We ran r2SCAN+rVV10 on MgZnSe2 (Pmn21) and found that its vibrational free energy at 50 K is 32 meV/atom, its vibrational free energy at 100 K is 27 meV/atom, its vibrational free energy at 200 K is 7 meV/atom, its vibrational free energy at 298 K is -23 meV/atom, its vibrational free energy at 600 K is -160 meV/atom and its vibrational free energy at 1000 K is -400 meV/atom.

When monoclinic InCdAgSe3 (Cm) is calculated with r2SCAN+rVV10, the vibrational free energy at 50 K is 21 meV/atom, the vibrational free energy at 100 K is 13 meV/atom, the vibrational free energy at 200 K is -17 meV/atom, the vibrational free energy at 298 K is -58 meV/atom, the vibrational free energy at 600 K is -227 meV/atom and the vibrational free energy at 1000 K is -511 meV/atom.

We ran r2SCAN+U+rVV10 on monoclinic C4H6NiO6 (P2_1/c) and found that its vibrational free energy at 50 K is 187 meV/atom, its vibrational free energy at 100 K is 186 meV/atom, its vibrational free energy at 200 K is 181 meV/atom, its vibrational free energy at 298 K is 172 meV/atom, its vibrational free energy at 600 K is 121 meV/atom and its vibrational free energy at 1000 K is 15 meV/atom.

When monoclinic SbAs2P (Pm) is calculated with r2SCAN+rVV10, the vibrational free energy at 50 K is 30 meV/atom, the vibrational free energy at 100 K is 24 meV/atom, the vibrational free energy at 200 K is 2 meV/atom, the vibrational free energy at 298 K is -31 meV/atom, the vibrational free energy at 600 K is -175 meV/atom and the vibrational free energy at 1000 K is -425 meV/atom.

When monoclinic Hg2WO4 (mercurous tungstate) (C2/c) is calculated with r2SCAN+rVV10, the vibrational free energy at 50 K is 56 meV/atom, the vibrational free energy at 100 K is 51 meV/atom, the vibrational free energy at 200 K is 34 meV/atom, the vibrational free energy at 298 K is 8 meV/atom, the vibrational free energy at 600 K is -109 meV/atom and the vibrational free energy at 1000 K is -320 meV/atom.

When Na3Mn2SbO6 (C2/m) is calculated with r2SCAN+U, the vibrational free energy at 50 K is 57 meV/atom, the vibrational free energy at 100 K is 56 meV/atom, the vibrational free energy at 200 K is 47 meV/atom, the vibrational free energy at 298 K is 30 meV/atom, the vibrational free energy at 600 K is -62 meV/atom and the vibrational free energy at 1000 K is -239 meV/atom.

When rhombohedral Cr3GaZn2Te8 (R-3m) is calculated with r2SCAN+rVV10, the vibrational free energy at 50 K is 25 meV/atom, the vibrational free energy at 100 K is 20 meV/atom, the vibrational free energy at 200 K is -4 meV/atom, the vibrational free energy at 298 K is -38 meV/atom, the vibrational free energy at 600 K is -188 meV/atom and the vibrational free energy at 1000 K is -447 meV/atom.

We ran r2SCAN on monoclinic TaScCa2O6 (P2_1/m) and found that its vibrational free energy at 50 K is 63 meV/atom, its vibrational free energy at 100 K is 62 meV/atom, its vibrational free energy at 200 K is 53 meV/atom, its vibrational free energy at 298 K is 36 meV/atom, its vibrational free energy at 600 K is -51 meV/atom and its vibrational free energy at 1000 K is -223 meV/atom.

When monoclinic UCsO3F (P2_1/m) is calculated with r2SCAN, the vibrational free energy at 50 K is 49 meV/atom, the vibrational free energy at 100 K is 45 meV/atom, the vibrational free energy at 200 K is 27 meV/atom, the vibrational free energy at 298 K is 0.0 meV/atom, the vibrational free energy at 600 K is -121 meV/atom and the vibrational free energy at 1000 K is -339 meV/atom.

We ran r2SCAN on monoclinic TaGaSrO5 (C2/c) and found that its vibrational free energy at 50 K is 65 meV/atom, its vibrational free energy at 100 K is 63 meV/atom, its vibrational free energy at 200 K is 52 meV/atom, its vibrational free energy at 298 K is 34 meV/atom, its vibrational free energy at 600 K is -57 meV/atom and its vibrational free energy at 1000 K is -234 meV/atom.

When monoclinic CrAgF4 (P2_1/c) is calculated with r2SCAN+U, the vibrational free energy at 50 K is 49 meV/atom, the vibrational free energy at 100 K is 46 meV/atom, the vibrational free energy at 200 K is 30 meV/atom, the vibrational free energy at 298 K is 5 meV/atom, the vibrational free energy at 600 K is -109 meV/atom and the vibrational free energy at 1000 K is -318 meV/atom.

When triclinic V2AlScO6 (P1) is calculated with r2SCAN+U, the vibrational free energy at 50 K is 75 meV/atom, the vibrational free energy at 100 K is 74 meV/atom, the vibrational free energy at 200 K is 69 meV/atom, the vibrational free energy at 298 K is 58 meV/atom, the vibrational free energy at 600 K is -13 meV/atom and the vibrational free energy at 1000 K is -160 meV/atom.

When ilmenite-type LiNbO3 (R-3) is calculated with r2SCAN, the vibrational free energy at 50 K is 69 meV/atom, the vibrational free energy at 100 K is 67 meV/atom, the vibrational free energy at 200 K is 59 meV/atom, the vibrational free energy at 298 K is 44 meV/atom, the vibrational free energy at 600 K is -39 meV/atom and the vibrational free energy at 1000 K is -204 meV/atom.

When K2LiInBi2 (Ibam) is calculated with r2SCAN+rVV10, the vibrational free energy at 50 K is 20 meV/atom, the vibrational free energy at 100 K is 12 meV/atom, the vibrational free energy at 200 K is -17 meV/atom, the vibrational free energy at 298 K is -58 meV/atom, the vibrational free energy at 600 K is -227 meV/atom and the vibrational free energy at 1000 K is -511 meV/atom.

We ran r2SCAN on pyrochlore calcium pyroantimonate and found that its vibrational free energy at 50 K is 69 meV/atom, its vibrational free energy at 100 K is 68 meV/atom, its vibrational free energy at 200 K is 61 meV/atom, its vibrational free energy at 298 K is 46 meV/atom, its vibrational free energy at 600 K is -34 meV/atom and its vibrational free energy at 1000 K is -196 meV/atom.

We ran r2SCAN+rVV10 on monoclinic Ba2CsBr5 (P2_1/c) and found that its vibrational free energy at 50 K is 13 meV/atom, its vibrational free energy at 100 K is 4 meV/atom, its vibrational free energy at 200 K is -31 meV/atom, its vibrational free energy at 298 K is -77 meV/atom, its vibrational free energy at 600 K is -265 meV/atom and its vibrational free energy at 1000 K is -574 meV/atom.

We ran r2SCAN on La2MgZnS5 (Cmc21) and found that its vibrational free energy at 50 K is 35 meV/atom, its vibrational free energy at 100 K is 32 meV/atom, its vibrational free energy at 200 K is 15 meV/atom, its vibrational free energy at 298 K is -12 meV/atom, its vibrational free energy at 600 K is -137 meV/atom and its vibrational free energy at 1000 K is -362 meV/atom.

When CoCrO4 (Cmcm) is calculated with r2SCAN+U, the vibrational free energy at 50 K is 76 meV/atom, the vibrational free energy at 100 K is 74 meV/atom, the vibrational free energy at 200 K is 66 meV/atom, the vibrational free energy at 298 K is 51 meV/atom, the vibrational free energy at 600 K is -31 meV/atom and the vibrational free energy at 1000 K is -194 meV/atom.

When orthorhombic ZnP2 (zinc diphosphide) (Pna2_1) is calculated with r2SCAN, the vibrational free energy at 50 K is 49 meV/atom, the vibrational free energy at 100 K is 47 meV/atom, the vibrational free energy at 200 K is 35 meV/atom, the vibrational free energy at 298 K is 14 meV/atom, the vibrational free energy at 600 K is -91 meV/atom and the vibrational free energy at 1000 K is -287 meV/atom.

We ran r2SCAN on TaMnCoAl (F-43m) and found that its vibrational free energy at 50 K is 46 meV/atom, its vibrational free energy at 100 K is 44 meV/atom, its vibrational free energy at 200 K is 34 meV/atom, its vibrational free energy at 298 K is 13 meV/atom, its vibrational free energy at 600 K is -89 meV/atom and its vibrational free energy at 1000 K is -283 meV/atom.

We ran r2SCAN on cubic Ir6Sr4O19 (I23) and found that its vibrational free energy at 50 K is 64 meV/atom, its vibrational free energy at 100 K is 61 meV/atom, its vibrational free energy at 200 K is 51 meV/atom, its vibrational free energy at 298 K is 32 meV/atom, its vibrational free energy at 600 K is -60 meV/atom and its vibrational free energy at 1000 K is -238 meV/atom.

We ran r2SCAN on orthorhombic NbLaSr2N4 (Pmn2_1) and found that its vibrational free energy at 50 K is 55 meV/atom, its vibrational free energy at 100 K is 53 meV/atom, its vibrational free energy at 200 K is 40 meV/atom, its vibrational free energy at 298 K is 18 meV/atom, its vibrational free energy at 600 K is -86 meV/atom and its vibrational free energy at 1000 K is -281 meV/atom.

We ran r2SCAN on monoclinic Sc2Se3 (scandium(III) selenide) (C2/m) and found that its vibrational free energy at 50 K is 30 meV/atom, its vibrational free energy at 100 K is 26 meV/atom, its vibrational free energy at 200 K is 8 meV/atom, its vibrational free energy at 298 K is -22 meV/atom, its vibrational free energy at 600 K is -157 meV/atom and its vibrational free energy at 1000 K is -395 meV/atom.

We ran r2SCAN on monoclinic CoLaC2 (Cc) and found that its vibrational free energy at 50 K is 72 meV/atom, its vibrational free energy at 100 K is 70 meV/atom, its vibrational free energy at 200 K is 59 meV/atom, its vibrational free energy at 298 K is 41 meV/atom, its vibrational free energy at 600 K is -49 meV/atom and its vibrational free energy at 1000 K is -223 meV/atom.

When orthorhombic Ga2SiO4F2 (Pnma) is calculated with r2SCAN, the vibrational free energy at 50 K is 80 meV/atom, the vibrational free energy at 100 K is 80 meV/atom, the vibrational free energy at 200 K is 73 meV/atom, the vibrational free energy at 298 K is 61 meV/atom, the vibrational free energy at 600 K is -12 meV/atom and the vibrational free energy at 1000 K is -161 meV/atom.

We ran r2SCAN on monoclinic ordered BeGeAs1.5P0.5 (C2) and found that its vibrational free energy at 50 K is 52 meV/atom, its vibrational free energy at 100 K is 50 meV/atom, its vibrational free energy at 200 K is 38 meV/atom, its vibrational free energy at 298 K is 17 meV/atom, its vibrational free energy at 600 K is -86 meV/atom and its vibrational free energy at 1000 K is -279 meV/atom.

When michenerite (PdBiTe) is calculated with r2SCAN+rVV10, the vibrational free energy at 50 K is 19 meV/atom, the vibrational free energy at 100 K is 12 meV/atom, the vibrational free energy at 200 K is -16 meV/atom, the vibrational free energy at 298 K is -56 meV/atom, the vibrational free energy at 600 K is -222 meV/atom and the vibrational free energy at 1000 K is -502 meV/atom.

We ran r2SCAN on B-type aluminum metaphosphate and found that its vibrational free energy at 50 K is 106 meV/atom, its vibrational free energy at 100 K is 105 meV/atom, its vibrational free energy at 200 K is 100 meV/atom, its vibrational free energy at 298 K is 89 meV/atom, its vibrational free energy at 600 K is 27 meV/atom and its vibrational free energy at 1000 K is -105 meV/atom.

We ran r2SCAN on Heusler InAu2Er and found that its vibrational free energy at 50 K is 12 meV/atom, its vibrational free energy at 100 K is 2 meV/atom, its vibrational free energy at 200 K is -34 meV/atom, its vibrational free energy at 298 K is -81 meV/atom, its vibrational free energy at 600 K is -273 meV/atom and its vibrational free energy at 1000 K is -588 meV/atom.

We ran r2SCAN+rVV10 on trigonal Pd3As2S8 (P-3m1) and found that its vibrational free energy at 50 K is 41 meV/atom, its vibrational free energy at 100 K is 38 meV/atom, its vibrational free energy at 200 K is 21 meV/atom, its vibrational free energy at 298 K is -5 meV/atom, its vibrational free energy at 600 K is -127 meV/atom and its vibrational free energy at 1000 K is -346 meV/atom.

We ran r2SCAN+rVV10 on trigonal Se (P3121) and found that its vibrational free energy at 50 K is 23 meV/atom, its vibrational free energy at 100 K is 16 meV/atom, its vibrational free energy at 200 K is -11 meV/atom, its vibrational free energy at 298 K is -49 meV/atom, its vibrational free energy at 600 K is -209 meV/atom and its vibrational free energy at 1000 K is -481 meV/atom.

When Cu2MgSnTe4 (P-42m) is calculated with r2SCAN+rVV10, the vibrational free energy at 50 K is 23 meV/atom, the vibrational free energy at 100 K is 16 meV/atom, the vibrational free energy at 200 K is -10 meV/atom, the vibrational free energy at 298 K is -48 meV/atom, the vibrational free energy at 600 K is -207 meV/atom and the vibrational free energy at 1000 K is -478 meV/atom.